Computed values

| formula | symmetry | theory | result |
|---|---|---|---|
| SnGe$_{2}$O$_{6}$ | Ima2, no. 46 | MACE-MPA-0 (machine-learned potential) | unit cell volume 550.5 Å³; number of formula units Z 4 |
| Fe$_{4}$PtNi | P6/mmm, no. 191 | OFR2 | unit cell volume (6 atoms) 70.05 Å³ |
| ordered Ga$_{0.5}$Al$_{0.5}$P | Pmc2$_{1}$, no. 26 | MACE-MPA-0 (machine-learned potential) | unit cell volume 167.4 Å³; number of atoms in the cell 8 |
| strontium hafnate (SrHfO$_{3}$) | R-3, no. 148 | DFT (PBEsol) | unit cell volume (hexagonal axes) 436.9 Å³; number of atoms in the cell 30 |
| GaB$_{2}$ | P6/mmm, no. 191 | DFT (r2SCAN) | unit cell volume (3 atoms) 28.06 Å³; volume per atom 9.354 Å³ |
| RaSiN$_{2}$ | Cmce, no. 64 | r²SCAN+D4 | unit cell volume 512.0 Å³; number of formula units Z 8; volume per atom 16.00 Å³ |
| K$_{2}$LiIrH$_{6}$ | P-3m1, no. 164 | DFT (r2SCAN) | unit cell volume (Z = 1) 139.8 Å³ |
| AlNbPt$_{2}$ | P4/mmm, no. 123 | r²SCAN-L | unit cell volume 61.74 Å³; number of atoms in the cell 4 |
| ScGaAl$_{2}$N$_{4}$ | P3m1, no. 156 | DFT (PBEsol) | unit cell volume 185.5 Å³; number of formula units Z 2 |
| CdIn4P4Se | R3m | SevenNet-0 (machine-learned potential) | unit cell volume (hexagonal axes) 811.8 Å³; number of atoms in the cell 30 |
| HfW$_{2}$TiSi$_{4}$ | Pm, no. 6 | SevenNet-0 (machine-learned potential) | unit cell volume 120.4 Å³; number of formula units Z 1 |
| Cd$_{2}$HgS$_{3}$ | P3m1, no. 156 | DFT (PBEsol) | unit cell volume 150.2 Å³; number of formula units Z 1 |
| Ta$_{2}$CB | P-6m2, no. 187 | DFT (r2SCAN) | unit cell volume 54.63 Å³; number of atoms in the cell 4; volume per atom 13.66 Å³ |
| CaLa$_{2}$P | R-3m, no. 166 | DFT (r2SCAN) | unit cell volume (hexagonal axes, 12 atoms) 452.7 Å³ |
| BaAl$_{2}$Si$_{2}$ | Cmcm, no. 63 | DFT (r2SCAN) | unit cell volume 479.2 Å³; number of formula units Z 4 |
| wurtzite gallium antimonide | P6$_{3}$mc, no. 186 | PBE+D3(BJ) | unit cell volume 115.3 Å³; number of atoms in the cell 4 |